{"formula": "AgPdSn", "sg": "Cm, monoclinic", "case": "on the lattice of AgInSn", "xc": "OFR2", "density of states within about 0.2 eV of the Fermi energy [states/eV per atom]": 0.485, "average Fermi velocity [10⁵ m/s]": 5.953}
{"formula": "HfFeAl₅", "sg": "P4/mmm, tetragonal", "xc": "GGA-PBEsol", "density of states within about 0.2 eV of the Fermi energy [states/eV per atom]": 0.391}